Calculated properties

Compound, Symmetry, Theory, "Sommerfeld coefficient γ, with spin-orbit coupling [mJ/(mol K²)]"
OsSb3, Im-3, "PBEsol with the coupling to phonons, with spin-orbit coupling", 15.92